| compound | symmetry | method | result | measured |
|---|---|---|---|---|
| plutonium triiodide | No. 148 | r²SCAN+rVV10 | cohesive energy (E_coh) 3.42 eV/atom; crystal density 5.84 g/cm³; SOC-corrected formation energy -1.367 eV/atom | PuI3 (Cmcm): density = 6.92 g/cm³, formation enthalpy = -579.9 kJ/mol |
| CoGd₂Ge₂ | No. 12 | r²SCAN | cohesive energy (E_coh) 4.84 eV/atom | - |